Calculated properties

With r²SCAN+rVV10, we obtain for HgFe2O4 (space group Fd-3m, no. 227) a calculated band gap of 0.91 eV.
Calculations on Zn2AlTe4 (space group P-42m, no. 111) with r²SCAN+rVV10 yield a bulk modulus B_0 of 38 GPa.
With r²SCAN+rVV10, we obtain for tetrataenite (NiFe) a density of states within about 0.2 eV of the Fermi energy of 0.618 states/eV per atom, a mean magnitude of the group velocity on the Fermi surface of 5.102 10⁵ m/s, a degree of spin polarisation around E_F of -53.16 % and a largest atomic spin magnetic moment of 2.955 μ_B. In the lab, Fe0.5Ni0.5 (alloy, Fm-3m) shows an ordered moment of 2.6 μB (for Fe, neutron diffraction and magnetometry).
With r²SCAN+rVV10 with HSE06 band edges, we obtain for the point defect Mg_In in In2Se3 (space group Imm2, no. 44) (in the growth that favours it most) (remark: further charges may be stable) an energy of formation for net charge 0 with the electron chemical potential at the VBM of 0.68 eV and an energy of formation for net charge -1 with the electron chemical potential at the VBM of 1.20 eV.
With r2SCAN meta-GGA, we obtain for Ca2Mg2Al15 (space group R-3m, no. 166) a NN Al–Al separation of 2.72 Å, a Mg–Al nearest-neighbor distance of 2.87 Å and a Ca–Al nearest-neighbor distance of 3.28 Å.
Calculations on Cu_i-C_Si in alpha-quartz SiO2 with HSE06 hybrid DFT (remark: C_Si–Cu_i(-3) can rearrange into a lower defect; the host may rearrange around C_Si–Cu_i(-3); some electrons of C_Si–Cu_i(-3) may be the host's own; C_Si–Cu_i(-3) may not be converged; C_Si–Cu_i can rearrange into a lower defect) yield a net magnetic moment of the defect with charge -3 of 0 μ_B.
Calculations on Er2Co(SO4)2(TeO3)2 (space group P-1) with r²SCAN+U (remark: without LO-TO splitting) yield a maximum zone-center phonon frequency (no LO-TO splitting) of 1160 cm⁻¹.
Calculations on CaAl2Si2-type BaMg2As2 with r²SCAN+rVV10 and r²SCAN yield a band center of the strongest IR absorption of 238 cm⁻¹, an I_IR of the strongest band of 919 km/mol, a total intensity of the IR-active modes of 1588 km/mol and a highest polar LO phonon frequency of 305 cm⁻¹.
With r²SCAN+rVV10, we obtain for Zn2InCrS5 (space group Pc, no. 7) a density of 4.08 g/cm³, a formation energy ΔE_cp relative to the most competing phases of 50 meV atom⁻¹ and a cohesive energy of 3.71 eV/atom.
Calculations on Y2CdCl8 (space group C2/m) with r²SCAN+rVV10 yield a calculated monolayer energy gap of 4.27 eV and a calculated lowest single-layer direct bandgap of 4.39 eV.
With r2SCAN meta-GGA, we obtain for the (01-12) face of Cs2HfTe3O12 (space group R-3m, no. 166) an E_surf of 1.11 J/m².
With r²SCAN+rVV10, we obtain for IrVSe4 (space group Cm, no. 8) a density of states at the Fermi level with spin-orbit coupling of 0.09 per eV per atom.
With r²SCAN+rVV10, we obtain for amorphous Si92P8 oxide (remark: a learned potential made the glass) a harmonic lattice specific heat C_V at 100 K of 0.264 kJ/(kg K), a harmonic lattice specific heat C_V at 150 K of 0.411 kJ/(kg K), a harmonic lattice specific heat C_V at 200 K of 0.536 kJ/(kg K), a harmonic lattice specific heat C_V at 250 K of 0.642 kJ/(kg K), a harmonic lattice specific heat C_V at room temperature of 0.732 kJ/(kg K) and a harmonic lattice specific heat C_V at 400 K of 0.871 kJ/(kg K).
Calculations on RhPtBi2 (space group P-3m1, no. 164) with r2SCAN meta-GGA yield a bulk modulus B_0 of 120 GPa.
With r²SCAN with HSE06 band edges, we obtain for the largely disordered Mo3Sr–a-HfO2 interface, interfacial oxygen 4.5 nm⁻² (remark: a learned potential made the glass; doubtful) a hole Schottky barrier of 4.34 eV.
With r²SCAN+rVV10, we obtain for Pd3Se2 (space group R32, no. 155) a calculated band gap of 0.00 eV.